| formula | space group | theory | result |
|---|---|---|---|
| TiTaNi3 | C2/m | r2SCAN meta-GGA | E_above_hull 77 meV/atom; crystal binding energy relative to isolated atoms 5.64 eV atom⁻¹; density of states at the Fermi level 0.53 per eV per atom; Sommerfeld constant without mass enhancement 6.25 mJ/(mol K²); theoretical density 10.23 g/cm3; DFT+SOC formation energy -0.321 eV atom⁻¹ |
| IrNi₂Sc₄Zn | No. 166 | r2SCAN meta-GGA | E_above_hull 11 meV/atom; crystal binding energy relative to isolated atoms 4.88 eV atom⁻¹; density of states at the Fermi level 0.59 per eV per atom; Sommerfeld constant without mass enhancement 11.20 mJ/(mol K²); theoretical density 6.94 g/cm3; DFT+SOC formation energy -0.620 eV atom⁻¹ |
| BaGe₅ | No. 74 | r2SCAN meta-GGA | E_above_hull 126 meV/atom; crystal binding energy relative to isolated atoms 3.76 eV atom⁻¹; density of states at the Fermi level 0.23 per eV per atom; Sommerfeld constant without mass enhancement 3.30 mJ/(mol K²); theoretical density 5.81 g/cm3 |
| Ir₄La₂Si₃Ti | No. 115 | r2SCAN meta-GGA | E_above_hull 0.0 meV/atom; crystal binding energy relative to isolated atoms 6.59 eV atom⁻¹; density of states at the Fermi level 0.47 per eV per atom; Sommerfeld constant without mass enhancement 11.0 mJ/(mol K²); theoretical density 10.88 g/cm3; DFT+SOC formation energy -1.083 eV atom⁻¹ |
| AlPd₂Pt₅ | No. 55 | r2SCAN meta-GGA | E_above_hull 27 meV/atom; crystal binding energy relative to isolated atoms 5.39 eV atom⁻¹; density of states at the Fermi level 1.14 per eV per atom; Sommerfeld constant without mass enhancement 21.44 mJ/(mol K²); theoretical density 16.91 g/cm3; DFT+SOC formation energy -0.358 eV atom⁻¹ |
| Al₄AuY₂Zn₃ | No. 115 | r2SCAN meta-GGA | E_above_hull 38 meV/atom; crystal binding energy relative to isolated atoms 3.56 eV atom⁻¹; density of states at the Fermi level 0.31 per eV per atom; Sommerfeld constant without mass enhancement 7.3 mJ/(mol K²); theoretical density 6.08 g/cm3; DFT+SOC formation energy -0.524 eV atom⁻¹ |
| BaScTe₃ | No. 62 | r2SCAN+rVV10 | E_above_hull 81 meV/atom; crystal binding energy relative to isolated atoms 4.30 eV atom⁻¹; density of states at the Fermi level 0.46 per eV per atom; Sommerfeld constant without mass enhancement 5.45 mJ/(mol K²); theoretical density 5.67 g/cm3; DFT+SOC formation energy -1.523 eV atom⁻¹ |
| Ca2InAl | Amm2 | r2SCAN meta-GGA | E_above_hull 52 meV/atom; crystal binding energy relative to isolated atoms 2.95 eV atom⁻¹; density of states at the Fermi level 0.41 per eV per atom; Sommerfeld constant without mass enhancement 3.88 mJ/(mol K²); theoretical density 3.21 g/cm3 |
| Mo3MnB4 | Pmm2 | r2SCAN meta-GGA | E_above_hull 10 meV/atom; crystal binding energy relative to isolated atoms 6.11 eV atom⁻¹; density of states at the Fermi level 0.32 per eV per atom; Sommerfeld constant without mass enhancement 6.08 mJ/(mol K²); theoretical density 8.07 g/cm3 |
| La₂Pd₅Sn₂ | No. 123 | r2SCAN meta-GGA | E_above_hull 79 meV/atom; crystal binding energy relative to isolated atoms 4.66 eV atom⁻¹; density of states at the Fermi level 0.47 per eV per atom; Sommerfeld constant without mass enhancement 10.08 mJ/(mol K²); theoretical density 9.09 g/cm3; DFT+SOC formation energy -0.779 eV atom⁻¹ |
| YCu4P2 | P42/mnm | r2SCAN meta-GGA | E_above_hull 0.0 meV/atom; crystal binding energy relative to isolated atoms 4.39 eV atom⁻¹; density of states at the Fermi level 0.23 per eV per atom; Sommerfeld constant without mass enhancement 3.85 mJ/(mol K²); theoretical density 6.85 g/cm3 |
| CuS₅Sr₂Zr | No. 36 | r2SCAN meta-GGA | E_above_hull 44 meV/atom; crystal binding energy relative to isolated atoms 4.84 eV atom⁻¹; density of states at the Fermi level 0.35 per eV per atom; Sommerfeld constant without mass enhancement 7.47 mJ/(mol K²); theoretical density 4.05 g/cm3 |